| compound | space group | theory | remark | total magnetic moment [μB/formula unit] |
|---|---|---|---|---|
| Co₃CuIn₄ | P3m1, no. 156 | optB86b-vdW | another spin order may be lower | 4.62 |